With r2SCAN+rVV10, harmonic, at constant volume, we obtain for CaZnBi2 (space group P4/nmm) a r2SCAN harmonic phonon heat capacity at 298 K of 97.6 J/(mol K).
Calculations on PrMo₂Si₂C (space group P4/mmm, #123) (at: M) with r2SCAN, harmonic, at constant volume yield a r2SCAN harmonic phonon heat capacity at 298 K of 127.8 J/(mol K).
Calculations on V2FeB2 (space group P4/mbm) with r2SCAN, harmonic, at constant volume yield a r2SCAN harmonic phonon heat capacity at 298 K of 90.5 J/(mol K).
Calculations on BeTe (space group Pnma, #62) with r2SCAN+rVV10, harmonic, at constant volume yield a r2SCAN harmonic phonon heat capacity at 298 K of 41.6 J/(mol K).